Calculated properties

According to phonons at Γ and the response to a field (r²SCAN), monoclinic lanthanum vanadium nitride (LaVN₃) in P2₁/c (temperature: 900, bands: hse06, carriers: electrons, doping: 19) has a static dielectric constant used in AMSET of 17.3 and an effective polar optical phonon energy of 50 meV.
At the PBEsol level, rhombohedral chromium nitride (Cr₃N₂) in R3̄m (-2.4% strain along the [11̄00] axis, no transverse cell relaxation) shows a D(E) averaged from about 0.2 eV below to about 0.2 eV above EF of 0.714 states/eV per atom, an E_strain of 9.542 meV/atom and a uniaxial normal stress (compression negative) of -15.54 GPa.
According to r²SCAN, c-boron nitride (using r2SCAN+D4 cell and atomic positions) has a high-frequency dielectric constant ε∞ of 4.45. Experimentally, BN (F-43m) has an electronic permittivity of 4.5 (cubic, 300 K).
At the r²SCAN level, orthorhombic intermetallic SrIrGa₃Al in Pmma shows an average QTAIM charge of Sr of 1.34 e, an average QTAIM charge of Ir of -2.63 e, an average QTAIM charge of Ga of -0.17 e and an average QTAIM charge of Al of 1.80 e.
At the LDA level, a substitutional Sn impurity at the Al site (SnAl) (site 3 of 4) in monoclinic intermetallic Ru₅Rh₂Al₇ in P2/m (site fraction 1/14) shows a D(E) averaged from about 0.4 eV below to about 0.4 eV above EF of 0.582 states/eV per atom.
According to r²SCAN with HSE06 band edges, O vacancy in bridgmanite (MgSiO3) in Pnma (site 8d at 0.2 0.55 0.7, in the growth that favours it most) has an energy of formation for net charge +2 with the electron chemical potential at the VBM of -5.98 eV, an energy of formation for net charge +1 with the electron chemical potential at the VBM of -1.94 eV, an energy of formation for net charge 0 with the electron chemical potential at the VBM of 2.38 eV, an energy of formation for net charge -1 with the electron chemical potential at the VBM of 9.14 eV and an energy of formation for net charge -2 with the electron chemical potential at the VBM of 16.30 eV.
According to r²SCAN+SOC, tetragonal ordered Sr₀.₅Ca₀.₅RuSi₀.₂₅Ge₀.₇₅ in I4mm (under biaxial strain of +0.8% in the (001) plane) has a V/N of 21.9 Å3/atom.
At the HSE06 level, Cu2AlBSe4 in I-4 shows an enthalpy of formation of -0.51 eV per atom.
According to r²SCAN, matlockite-type strontium bromide fluoride (absolute temperature 600 K) has a lattice thermal conductivity κL in the a direction of 1.6 W m⁻¹ K⁻¹, a lattice contribution to the b-axis thermal conductivity of 1.6 W m⁻¹ K⁻¹ and a lattice thermal conductivity κl in the c direction of 0.89 W m⁻¹ K⁻¹.
At the HSE06 level, the (110) surface of V5Pd in C2/m (11.4 Å film) shows a vacuum work function of 3.63 eV.
According to r²SCAN + SOC, electrons as charge carriers in monoclinic sodium metathioantimonite has a Seebeck coefficient at 300 K and a carrier concentration of 1e+18 cm⁻³ of -570 μV K⁻¹, a Seebeck coefficient at 300 K and a carrier concentration of 1e+19 cm⁻³ of -374 μV K⁻¹, a Seebeck coefficient at 300 K and a carrier concentration of 1e+20 cm⁻³ of -192 μV K⁻¹ and a Seebeck coefficient at 300 K and a carrier concentration of 1e+21 cm⁻³ of -53 μV K⁻¹.
At the HSE06 level, NaLiMgSiTe4 in I-4 shows a theoretical direct band gap of 2.77 eV, a theoretical Eg (with SOC) of 2.27 eV, a ρ of 3.81 g/cc and an E_compound − E_competing phases of 9 meV/atom.
At the r²SCAN+rVV10 level, Rb2Au2ZrTe4 in C222 shows a Rb 4p orbital occupancy per atom of 6.0, a barycentre of the filled part of the Rb 4p band referenced to the valence band edge Ev of -11.66 eV, an Au 5d orbital occupancy per atom of 9.8, a barycentre of the filled part of the Au 5d band referenced to the valence band edge Ev of -3.98 eV, a Zr 4d orbital occupancy per atom of 3.1 and a barycentre of the filled part of the Zr 4d band referenced to the valence band edge Ev of -2.27 eV.
According to r²SCAN+rVV10, monoclinic barium strontium calcium sulfide (Ba₃Sr₂CaS₆) in C2/m has a closest Ca–S contact distance of 2.95 Å, a closest Sr–S contact distance of 3.02 Å and a closest Ba–S contact distance of 3.13 Å.
At the HSE06 level, wolframite InTaO4 in P2/c (on the r2SCAN structure) shows a theoretical direct band gap of 5.51 eV.
According to PBEsol, hexagonal intermetallic Nb₂RuCu₃ in P6₃/mmc (remark: without LO-TO splitting) has a top zone-centre optical mode of 355 cm-1.
At the r²SCAN+rVV10 level, Li2CaPuCl8 in P-1 shows a Nv at 300 K of 2.5e+20 cm⁻³, a separation of the two highest valence bands in the VBM spin channel of 0.09 eV and a separation of the valence-band edges of the two spin channels of 0.29 eV.
According to r²SCAN, tetragonal magnesium cadmium zinc sulfide (Mg₂Cd₃ZnS₆) in P4̄m2 has an enthalpy of formation of -1.13 eV per atom.
According to PBEsol, the (100) face of tetragonal CeTeCl in P4/nmm (6.6 Å thin film) has a magnetic moment per atom of 0.33 μ_B/atom.
At the r²SCAN with HSE06 band edges level, the Ge self-interstitial (Geᵢ) in tetragonal ordered Sn₀.₅Ge₀.₅O₂ in I4₁md (growth conditions giving the lowest defect formation energy) (remark: further charges may be stable) shows an energy of formation for net charge +4 with the electron chemical potential at the VBM of -6.12 eV, an energy of formation for net charge +3 with the electron chemical potential at the VBM of -3.83 eV, an energy of formation for net charge +2 with the electron chemical potential at the VBM of -2.14 eV, an energy of formation for net charge +1 with the electron chemical potential at the VBM of 0.86 eV and an energy of formation for net charge 0 with the electron chemical potential at the VBM of 3.90 eV.
According to MACE-MPA-0 (machine-learned potential), orthorhombic lanthanum copper telluride (LaCuTe₂) in Pmma has a lowest zone-center optical phonon frequency (negative if imaginary) of -41.46 cm-1.
According to BEEF-vdW, trigonal tungsten molybdenum nitride (WMo₅N₃) in P3m1 has a D(E) averaged from about 0.4 eV below to about 0.4 eV above EF of 0.596 states/eV per atom.
According to r²SCAN, Ag at infinite dilution in L12 titanium trialuminide (remark: it replaces Al; with a chemical potential of -0.22 eV for the replaced atom) has an impurity solution energy relative to its pure element of -0.31 eV.
According to HISS, Cu substituting for Fe in Ba3Fe2InO9 in P-3m1 (1 in 4) has a D(E) averaged from about 0.4 eV below to about 0.4 eV above EF of 0.117 states/eV per atom, a spin polarisation in the vicinity of the Fermi level of 33.45 %, a total magnetic moment per cell of 11 Bohr magnetons and a largest atomic spin magnetic moment of 3.290 Bohr magnetons.
According to r²SCAN+rVV10, monoclinic TlUSe₂F in P2₁/m has a magnetic moment at the U site of 1.61 Bohr magnetons.
At the r²SCAN level, Ir-193 Mossbauer data on tetragonal intermetallic Sc₄Ir₃Ag in P4/mmm shows a ⟨δ⟩ relative to Ir metal of 1.28 mm/s.
According to HSE06, tetragonal iron palladium (FePd) in I4₁/amd (under biaxial strain of -0.5% in the (001) plane) has a lowest zone-center optical phonon frequency (negative if imaginary) of -435.6 cm-1.
At the r²SCAN+U level, trigonal yttrium indium molybdenum oxide (YInMo₂O₈) in P3̄m1 shows an energy above the convex hull of 161 meV/atom and a ρ of 3.78 g/cc.
At the HSE06 level, orthorhombic NbVRh₂Pt₂Zn₂ in C222 shows a lowest zone-center optical phonon frequency (negative if imaginary) of 93.09 cm-1.
According to r²SCAN with HSE06 band edges, the Li interstitial (Liᵢ) in β-trisilicon tetranitride (growth conditions giving the lowest defect formation energy) (remark: further charges may be stable) has an energy of formation for net charge +1 with the electron chemical potential at the VBM of -1.79 eV.
At the r²SCAN+U level, monoclinic FrNiNbO₂F₄ in C2 shows a separation of the two highest valence bands in the VBM spin channel of 0.00 eV.
At the r²SCAN level, orthorhombic intermetallic La₃Pt₄Al₄ in Immm shows a V/N of 20.5 Å3/atom.